First-principles data

r²SCAN run on Rb2MoO2F4 in Ama2 finished: F 2p orbital occupancy per atom = 5.6, occupied F 2p band centre relative to the VBM = -2.25 eV
r²SCAN run on monoclinic Al3Y3Zn in C2/m finished: Y 4d orbital occupancy per atom = 2.1, yttrium 4d band centre (filled states only, Fermi level at zero) = -1.53 eV, Zn 3d orbital occupancy per atom = 9.9, zinc 3d band centre (filled states only, Fermi level at zero) = -7.35 eV, Al 3p orbital occupancy per atom = 2.6, aluminum 3p band centre (filled states only, Fermi level at zero) = -1.92 eV
r²SCAN run on YNiPt in Imma finished: Y 4d orbital occupancy per atom = 2.2, yttrium 4d band centre (filled states only, Fermi level at zero) = -2.94 eV, Ni 3d orbital occupancy per atom = 8.8, nickel 3d band centre (filled states only, Fermi level at zero) = -1.68 eV, Pt 5d orbital occupancy per atom = 8.9, platinum 5d band centre (filled states only, Fermi level at zero) = -3.94 eV
r²SCAN run on tetragonal Co4Ge7U3 in I4/mmm finished: U 6d orbital occupancy per atom = 3.0, uranium 6d band centre (filled states only, Fermi level at zero) = -3.49 eV, U 5f orbital occupancy per atom = 2.9, uranium 5f band centre (filled states only, Fermi level at zero) = -0.77 eV, Co 3d orbital occupancy per atom = 7.9, cobalt 3d band centre (filled states only, Fermi level at zero) = -1.92 eV